Computed values

formula & symmetry & case & experimental value & method & result \\
\hline
Na3SbTe4 & I-43m, no. 217 & - & - & r2SCAN+rVV10 & ρ 4.58 g/cc; crystal binding energy relative to isolated atoms 2.66 eV per atom; density of states at the Fermi level 0.023 per eV per atom \\
KCaBi & P4/nmm & - & - & DFT (r2SCAN) & ρ 3.90 g/cc; E_hull (compound itself excluded from the hull) -76 meV per atom; crystal binding energy relative to isolated atoms 2.62 eV per atom \\
magnesium platinum gold hydride Mg3Pt2AuH3 & Pmmm, no. 47 & - & - & DFT (r2SCAN) & ρ 10.03 g/cc; crystal binding energy relative to isolated atoms 3.47 eV per atom; density of states at the Fermi level 0.19 per eV per atom \\
Ti2Ge2AsTe & P4mm, no. 99 & - & - & DFT (r2SCAN) & ρ 6.85 g/cc; E_hull (compound itself excluded from the hull) 87 meV per atom; crystal binding energy relative to isolated atoms 4.30 eV per atom; density of states at the Fermi level 0.34 per eV per atom \\
Sc3B4S & R-3m, no. 166 & - & - & DFT (r2SCAN) & ρ 3.71 g/cc; E_hull (compound itself excluded from the hull) 66 meV per atom; crystal binding energy relative to isolated atoms 6.12 eV per atom; density of states at the Fermi level 0.34 per eV per atom \\
half-Heusler MgCuBi & F-43m, no. 216 & - & a = 6.26 Å & DFT-PBEsol & ρ 7.748 g/cc; average nearest-neighbor distance 2.744 Å; cell parameter a 6.337 Å; average distance from the Bi site to its 4 nearest neighbors 2.744 Å \\
thallium tungsten oxide Tl6WO12 & R-3, no. 148 & - & - & DFT (r2SCAN) & ρ 10.28 g/cc; E_hull (compound itself excluded from the hull) -3 meV per atom; crystal binding energy relative to isolated atoms 3.98 eV per atom \\
C-type aluminum metaphosphate & - & - & density = 2.9 g/cm³ (monoclinic, single crystal, direct density measurement) & r2SCAN+rVV10 & ρ 2.99 g/cc; E_hull (compound itself excluded from the hull) -93 meV per atom; crystal binding energy relative to isolated atoms 5.67 eV per atom \\
Ge2As2Se5 & P-3m1 & - & - & optB86b-vdW & ρ 5.59 g/cc; E_hull (compound itself excluded from the hull) 8 meV per atom \\
lithium nickel niobium oxide Li5Ni2NbO8 & Pc, no. 7 & - & - & DFT (r2SCAN) & ρ 4.42 g/cc; E_hull (compound itself excluded from the hull) 12 meV per atom; crystal binding energy relative to isolated atoms 4.98 eV per atom \\
SrCaSn & Pnma & - & - & r2SCAN+rVV10 & ρ 3.95 g/cc; E_hull (compound itself excluded from the hull) -36 meV per atom; crystal binding energy relative to isolated atoms 3.36 eV per atom \\
Mn4AsTe3 & P-6m2 & - & - & DFT (r2SCAN) & ρ 6.19 g/cc; crystal binding energy relative to isolated atoms 3.28 eV per atom; density of states at the Fermi level 0.29 per eV per atom \\
Tl2P2S6 & Immm, no. 71 & - & - & optB86b-vdW & ρ 4.54 g/cc; E_hull (compound itself excluded from the hull) -40 meV per atom \\
ThGeTe & Pnma, no. 62 & - & ThGeTe (tetragonal): density = 8.97 g/cm³ (powder, X-ray density) & r2SCAN+rVV10 & ρ 8.76 g/cc; E_hull (compound itself excluded from the hull) 18 meV per atom; crystal binding energy relative to isolated atoms 5.44 eV per atom; density of states at the Fermi level 0.08 per eV per atom \\
TaTe4I & P-1, no. 2 & - & - & r2SCAN+rVV10 & ρ 6.93 g/cc; E_hull (compound itself excluded from the hull) -15 meV per atom; crystal binding energy relative to isolated atoms 3.62 eV per atom \\
UN2 (uranium dinitride) & Fm-3m, no. 225 & - & density = 11.73 g/cm³ (face-centred cubic) & DFT (r2SCAN) & ρ 12.12 g/cc; crystal binding energy relative to isolated atoms 6.57 eV per atom \\
CoIrBe2 & Fm-3m & - & - & DFT (r2SCAN) & ρ 11.33 g/cc; E_hull (compound itself excluded from the hull) 45 meV per atom; crystal binding energy relative to isolated atoms 5.28 eV per atom \\
SrCdSbH & P4/nmm, no. 129 & - & - & DFT (r2SCAN) & ρ 5.74 g/cc; E_hull (compound itself excluded from the hull) 15 meV per atom; crystal binding energy relative to isolated atoms 2.60 eV per atom \\
rubidium cadmium arsenide RbCdAs & Pnma, no. 62 & - & - & r2SCAN+rVV10 & ρ 5.63 g/cc; E_hull (compound itself excluded from the hull) 41 meV per atom; crystal binding energy relative to isolated atoms 2.24 eV per atom \\
Mo-Mn-Co-Ga compound MoMnCo4Ga2 & P4/mmm, no. 123 & - & - & DFT (r2SCAN) & ρ 8.89 g/cc; crystal binding energy relative to isolated atoms 4.38 eV per atom; density of states at the Fermi level 0.325 per eV per atom \\
rubidium thorium fluoride Rb2ThF6 & P-62m, no. 189 & - & - & DFT (r2SCAN) & ρ 5.50 g/cc; crystal binding energy relative to isolated atoms 5.29 eV per atom \\
tungsten rhenium phosphide WReP & F-43m, no. 216 & - & - & rev-vdW-DF2 & ρ 13.37 g/cc; E_hull (compound itself excluded from the hull) 461 meV per atom; density of states at the Fermi level 0.19 per eV per atom \\
NaMnO2 (sodium manganese dioxide) & Cmc2_1, no. 36 & - & NaMnO2 (β, Pmmn): density = 4.2 g/cm³ & r2SCAN+U+rVV10 & ρ 4.25 g/cc; E_hull (compound itself excluded from the hull) 36 meV per atom \\
K2Ta2WO9 & Cm & no spin & - & DFT (r2SCAN) & ρ 6.93 g/cc; crystal binding energy relative to isolated atoms 6.39 eV per atom \\